r2SCAN+rVV10 shifted to the HSE06 gap run on TlPbBiS3 (space group P21/m) finished: calculated absorption onset energy minus bandgap = 0.21 eV, photon energy hν at the 10 per micron onset of direct absorption = 2.08 eV, direct optical absorption coefficient α at λ = 589 nm = 10 per μm, ideal PCE at 0.5 μm absorber thickness (direct transitions only) = 26.5 %
r2SCAN run on MnPdP (space group #129) finished: μ0M = 0.59 T, spin polarization ratio at the Fermi level = -36 %
r2SCAN+rVV10 run on Cs₃AsO₃S (space group #11) finished: elastic stiffness C44 = 14.1 GPa, elastic stiffness C55 = 14.0 GPa, elastic stiffness C66 = 12.1 GPa, elastic stiffness C15 = 1.4 GPa, elastic stiffness C25 = 2.5 GPa, elastic stiffness C35 = -1.5 GPa
r2SCAN run on TiNiAl₅ (space group #123) finished: modulus of rigidity (G) = 71.9 GPa, E = 180 GPa, Poisson's coefficient ν = 0.25, ρ = 3.77 g/cm3, K = 120 GPa, universal anisotropy = 0.15
r2SCAN with HSE06 band edges run on Cu₂In₂SeS₃ (space group #5), point defect Se_S, site 4c at 0.25 0.74 0.72, in the growth that favours it most finished: defect formation energy of the 0 charge state for EF at the valence band edge = 0.03 eV
r2SCAN+rVV10 run on amorphous Hf50Lu38Al12 oxynitride with 50% N (remark: a learned potential made the glass) finished: mass density = 9.20 g/cm3
r2SCAN run on Cu₃ScS₃ (space group #148), at 300 K finished: κL along a in a single 100 nm grain = 1.1 W/m·K, κL along b in a single 100 nm grain = 1.1 W/m·K, κL ∥ c (within one 100 nm grain) = 0.97 W/m·K
r2SCAN run on NaAlSi₃O₈ (space group #2) finished: band center of the strongest IR absorption = 978 cm-1, integrated intensity of the strongest infrared absorption band = 1683 km/mol, ΣI_IR = 8827 km/mol, highest polar longitudinal optical phonon frequency = 1227 cm-1